zinc-blende GaAs (space group F-43m) by r2SCAN, Reuss's bound at 300 K → Reuss bulk modulus at 300 K by r2SCAN 70.4 GPa [measured: bulk modulus 74.66 GPa (298 K, isothermal)]
Ga4NP3 (space group P3m1), +1% uniaxial strain along [1-100] by MACE-MPA-0 (machine-learned potential) → volume 19 Å³ per atom
Cd3BeSe4 (space group I-42m) by HSE → volume 25 Å³ per atom
Y₂MgNiO₆ (space group P2₁/c) by r2SCAN+U → mean electron effective mass 3.40 electron masses
Mn3Si (space group Fm-3m) by HISS (remark: doubtful) → lowest optical phonon at the zone centre (negative if imaginary) 169.7 cm⁻¹
KAlMo2O8 (space group P-3m1), electrons by r2SCAN + spin-orbit coupling (remark: The electrons are so heavy that they may hop rather than move in bands, which the calculation assumes) → Seebeck coefficient at 300 K (doping 1e+18 per cm³) -810 μV/K, Seebeck coefficient at 300 K (doping 1e+19 per cm³) -612 μV/K, Seebeck coefficient at 300 K (doping 1e+20 per cm³) -413 μV/K, Seebeck coefficient at 300 K (doping 1e+21 per cm³) -216 μV/K
Y₂Mg₂Ge₃ (space group C2/m) by r²SCAN → nearest neighbours (Ge–Ge) 2.47 Å, nearest neighbours (Mg–Ge) 2.63 Å, nearest neighbours (Y–Ge) 2.87 Å
ZrCrAs (space group P-62m) by r2SCAN+DMFT at 600 K with a fixed double counting → magnetic ions' share of the states at the poorer edge of the gap by DMFT, taken as 0 if there is no gap or a wide band sets it 0.00 %
CsLiCeO₃ (space group Cmcm) by r²SCAN → electron density of states mass 18 m_e, effective density of conduction states at 300 K 1.9e+21 per cm³, distance to the next conduction band 0.00 eV, hole mass 1.9 m_e, hole density of states mass 5.3 m_e, effective density of valence states at 300 K 3e+20 per cm³
IrCo4 (space group I4/m) by SevenNet-l3i5 (machine-learned potential) → volume 11 Å³ per atom
rock-salt rubidium fluoride, on the r2SCAN+D4 structure by r²SCAN (remark: of the electrons alone, at long wavelengths) → refractive index 1.43, birefringence 0.000 [measured: refractive index 1.396 (at 589 nm, 298 K)]
MgAu₂Zn₄ (space group P4₂/mnm) by r²SCAN → wavelength (dip in reflectance) 630 nm, reflectance (dip in reflectance) 65 %
K₄OsO₄ (space group I4/m) by r²SCAN → volume 18 Å³ per atom
rutile tin(IV) oxide (space group P4₂/mnm), defect pair of Sb on the Sn site and a Sn vacancy by HSE (remark: Sb_Sn–v_Sn(+1) can rearrange into a lower defect; the host may rearrange around Sb_Sn–v_Sn(+1); Sb_Sn–v_Sn can rearrange into a lower defect; shallow levels aren't counted) → highest stable charge 1 e
ZnNiCr₄O₈ (space group Cm) by r2SCAN+U → elastic constant (C44) 26.0 GPa, elastic constant (C55) 38.7 GPa, elastic constant (C66) 78.3 GPa, elastic constant (C15) -15.1 GPa, elastic constant (C25) 15.5 GPa, elastic constant (C35) 4.3 GPa
monoclinic hafnium(IV) oxide, defect pair of Si on the Hf site and the Li interstitial by HSE → transition level above valence band (+1/-1) 4.56 eV, transition level below conduction band (+1/-1) 1.13 eV
Ca₅Si₃F (space group I4/mcm) by r²SCAN → plasma frequency 1.30 eV, rms Fermi velocity 2.18 ×10⁵ m/s, resistivity times mean free path 70.6 ×10⁻¹⁶ Ω m², lowest plasma frequency 1.10 eV, highest plasma frequency 1.63 eV, resistivity times mean free path along best axis 44.1 ×10⁻¹⁶ Ω m²
In3O3(PO4) (space group R3m) by r2SCAN shifted to the HSE06 gap → refractive index at 589 nm (across c) 1.79, refractive index at 589 nm (along c) 1.82
Zr₂Co₁₂Si₇ (space group P6̄), Sb on the Si site (site 1 of 3), 1 in 14 by r²SCAN (remark: doubtful: the moment doesn't fit the electron count, so bands are partly filled on this k-mesh) → theoretical gap between filled and empty levels 0.000 eV
NaThO(AsO4) (space group C2/c) by r²SCAN → nearest neighbours (As–O) 1.69 Å, nearest neighbours (Th–O) 2.19 Å, nearest neighbours (Na–O) 2.25 Å
CuIn₃P₂S₂ (space group P4̄m2), conduction electrons by r2SCAN + spin-orbit coupling (remark: The undoped crystal's own electrons and holes change the coefficient by 10 μV/K or more up to 10¹⁸ per cm³ at 600 K and up to 10¹⁹ at 900 K, and the second set's often at heavier doping and lower temperature too. Those values hang on the gap, and on giving electrons and holes the same relaxation time. r2SCAN usually makes a gap too narrow. HSE06 gives these bands a gap of 1.02 eV) → Seebeck coefficient at 300 K (doping 1e+18 per cm³) -177 μV/K, Seebeck coefficient at 300 K (doping 1e+19 per cm³) -62 μV/K
monoclinic aluminum orthoniobate by GGA-PBEsol → elastic Debye temperature 623.2 K
Ba₁₂Ag₆Ga (space group Im3̄) by r²SCAN → cohesive energy 2.52 eV/atom, density 4.95 g/cm³
RaGa(BO₃)F₂ (space group P6₃/m) by r²SCAN → volume 13 Å³ per atom
LaNiCuAl₅ (space group Imm2) by r²SCAN → permittivity at 633 nm (ε1) 1.2, permittivity at 633 nm (ε2) 32
Mg₂La₂Li₂Si₃Ge (space group C2) by GGA-PBEsol → bulk modulus 63 GPa
InSeF (space group C2/m) by HSE06+D3(BJ) → lowest optical phonon at the zone centre (negative if imaginary) 65.24 cm⁻¹
KBaTaO₄ (space group I4mm) by r²SCAN → quadrupole coupling size (Ba) 19.5 MHz, highest NQR line (Ba) 9.76 MHz, field gradient Vzz (Ta) -29.2 ×10²¹ V/m², field gradient's asymmetry (Ta) 0.00, quadrupole coupling size (Ta) 2236 MHz, highest NQR line (Ta) 479 MHz
CaZnSnF₆ (space group P312) by r²SCAN → electron density of states mass 0.70 m_e, effective density of conduction states at 300 K 1.5e+19 per cm³, distance to the next conduction band 1.73 eV, hole mass 1.4 m_e, hole density of states mass 2.1 m_e, effective density of valence states at 300 K 7.5e+19 per cm³
ordered Sn₁.₅Si₁.₅Pb (space group P3m1), -0.5% biaxial strain in the (10-10) plane by GGA-PBEsol → lowest optical phonon at the zone centre (negative if imaginary) 27.54 cm⁻¹
Cu2HgSnTe2Se2 (space group C2) by HSE06 + spin-orbit coupling → hole mass in the heaviest direction 0.74 m_e, hole density of states mass 0.52 m_e, effective density of valence states at 300 K 9.3e+18 per cm³
MgTe (space group F-43m), +1.6% uniaxial strain along [001] by r²SCAN → lowest optical phonon at the zone centre (negative if imaginary) 236.7 cm⁻¹, mean lattice thermal conductivity at 300 K 19.74 W/(m K), lattice thermal conductivity across the c axis at 300 K 19.48 W/(m K), lattice thermal conductivity along the c axis at 300 K 20.28 W/(m K), mean lattice thermal conductivity at 300 K with a single isotope of each element 21.00 W/(m K)